{"formula": "Pr-Pt compound PrPt", "sg": "Cmcm", "case": "(010) facet, Pr-terminated, with Pt beneath", "xc": "DFT-r2SCAN", "WF [eV]": 2.61}
{"formula": "Zn-Al compound ZnAl", "sg": "P4/nmm", "case": "(100) facet, film thickness 7.0 Å", "xc": "DFT (LDA)", "WF [eV]": 4.16}
{"formula": "rammelsbergite (NiAs2)", "sg": "Pnnm", "case": "(100) surface, 9.5 Å film", "xc": "DFT (LDA)", "WF [eV]": 5.00}
{"formula": "Pd-Cu compound PdCu", "sg": "R3̄m", "case": "(112̄0) facet, film thickness 9.4 Å", "xc": "DFT-r2SCAN", "WF [eV]": 4.58}
{"formula": "La-Ni compound La₃Ni₂₆", "sg": "P3̄m1", "case": "(101̄2) facet", "xc": "DFT-r2SCAN", "WF [eV]": 3.85}
{"formula": "Laves phase U₂Fe₃Ge(101̄0) surface", "case": "terminated by 2 Fe, with U₂Fe beneath", "xc": "DFT-r2SCAN", "WF [eV]": 3.72}
{"formula": "YSbTe(102) surface", "sg": "Pnma", "xc": "DFT-r2SCAN", "WF [eV]": 4.80}
{"formula": "Nb₂NiGe₂ (niobium nickel germanide)", "sg": "C2/m", "case": "(100) facet, film thickness 4.3 Å", "xc": "DFT-PBEsol", "WF [eV]": 4.34}